First-principles data

Formula & Symmetry & Case & Method & Remark & Result & experiment \\
\hline
trigonal FeZrCl6 & #163 & neutral Zr-site vacancy (V_Zr), Zr-rich conditions & r2SCAN+rVV10 & - & defect formation enthalpy ΔHf 7.4 eV & - \\
triclinic FeMo2Te4 & #1 & - & r2SCAN+rVV10 & - & Fermi-level DOS including spin-orbit effects 0.26 per eV per atom & - \\
monoclinic Pa3Cu2Si4 & #12 & - & r2SCAN meta-GGA & - & Fermi-level density of states 0.83 per eV per atom & - \\
Zr2Fe2GeSiC & Cm & - & HSE06 hybrid DFT & - & computed band gap Eg 0.0 eV & - \\
triclinic CdGaCl4 & #2 & - & r2SCAN+rVV10 shifted to the HSE06 gap & - & photon energy at which the direct absorption coefficient reaches 1 μm⁻¹ 3.97 eV; computed absorption onset relative to the band gap 0.28 eV; photon energy at which the direct absorption coefficient reaches 10 μm⁻¹ 4.14 eV; direct contribution to the absorption coefficient at 589 nm 0.00 per μm; η_max of an ideal 0.5 μm thick solar cell (direct transitions only) 0.0 % & - \\
orthorhombic MnCO3 & #62 & - & r2SCAN+U & - & energy above the convex hull 32 meV per atom; mass density 3.59 g/cm^3 & MnCO3 (rhodochrosite, R-3c): density = 3.6 g/cm³ \\
hexagonal Y3O & #182 & - & DFT (PBEsol) & - & electronic density of states near the Fermi level (within about 0.2 eV) 1.258 states/eV per atom & - \\
tetragonal Sr5TeSe4 & #87 & (001) surface plane, Sr5TeSe4 termination above Sr5TeSe4, from the bulk band edges & r2SCAN+rVV10 & - & surface ionisation energy 4.8 eV & - \\
cubic Ca4P2Se & #227 & - & r2SCAN+rVV10 & - & computed band gap Eg 1.6 eV & - \\
Ta3Se2 & I4/mmm & - & r2SCAN+D4 & - & mass density 11.84 g/cm^3; energy above the lowest-energy combination of other phases 38 meV per atom; N(EF) 0.35 per eV per atom & - \\
MgB4O7 & Cmcm & - & G0W0 from r2SCAN, before the exciton & - & computed fundamental gap from G0W0 without electron–hole interaction 10.40 eV & - \\
hexagonal Sc3ZrB8 & #191 & - & r2SCAN meta-GGA & - & resistivity–mean free path product along the worst axis 23.5 ×10⁻¹⁶ Ω m² & - \\
Hf2Pd3Ag & P4mm & +0.5% uniaxial strain along [001] & PET-OMat-S (machine-learned potential) & without LO-TO splitting & maximum zone-center phonon frequency (no LO-TO splitting) 176 cm-1 & - \\
Im-3m lithium (110) with a P63/mmc titanium (10-11) overlayer & - & - & r2SCAN+rVV10 & - & ideal work of separation 2.02 J/m^2; shortest distance across the interface 2.80 angstrom; contact potential difference Φ(Ti) − Φ(Li) 0.78 eV & - \\
B1 CaO & - & - & AFQMC on cohesion (with the RPA's size correction) & - & AFQMC cohesive energy 5.52 eV per atom; ratio of the correlation contribution to the total cohesive energy 33 % & cohesive energy = 254 kcal/mol (six-coordinate structure) \\
orthorhombic NaLiSe & #62 & - & HSE06 hybrid DFT & - & computed band gap Eg 3.5 eV & - \\